Ba2SnNbO6 [P4/mmm]
functional: SevenNet-l3i5 (machine-learned potential)
volume of the unit cell (10 atoms): 147.8 Å³

Mn2FePd3Ni3 [R32]
functional: r²SCAN
remark: not the ground state
unit cell volume (hexagonal axes, 27 atoms): 354.9 Å³
volume per atom: 13.15 Å³